Simulation summary

formula	symmetry	system	functional	remark	result
Mg3Cd5S5Te3	P3m1	-	GGA-PBEsol	without LO-TO splitting	highest phonon wavenumber at q = 0 (without LO–TO splitting) 360 cm⁻¹
Ag₅Au₄Zn	P-1, triclinic	-	r²SCAN	-	DOS(E_F) 0.26 per eV per atom
UNb₂O₇	Cmcm, orthorhombic	-	r2SCAN+U	-	Re ε_r at 633 nm wavelength 6.0; imaginary part of the dielectric function at 633 nm 0.76
Ba₂BiInS₅	Cmc2₁, orthorhombic	-	r2SCAN+rVV10	-	energy separation between the two highest valence bands 0.24 eV
AlB₂N₃	P-6m2, hexagonal	-	r2SCAN+rVV10	-	lattice parameter along the a axis 2.715 Å; c-axis length 19.72 Å; density 2.392 g cm⁻³; ⟨d_NN⟩ 1.587 Å
WFe2	P63/mmc	(10-11) surface, ending in half a plane of Fe over 2 Fe	r²SCAN	-	sphere-integrated magnetic moment of the topmost iron atoms 3.01 Bohr magnetons
CaPdAs	P-6m2, hexagonal	-	r²SCAN	-	formation enthalpy -1.1 eV/atom
Ta₂CrMn₈Al	Cm, monoclinic	-	r²SCAN	-	ħω_p 1.16 eV; Fermi velocity v_F (rms) 1.09 ×10⁵ m/s; interconnect figure of merit ρλ 44.8 ×10⁻¹⁶ Ω m²; lowest plasma frequency ω_p 0.81 eV; largest principal plasma frequency 1.45 eV; ρ × λ (best axis) 30.4 ×10⁻¹⁶ Ω m²